First-principles data

Task: estimate the r2SCAN result for orthorhombic Ac2Ti2O7 (Cmc21).
Answer: average Ac Bader charge 2.32 e, average Ti Bader charge 2.30 e and average O Bader charge -1.32 e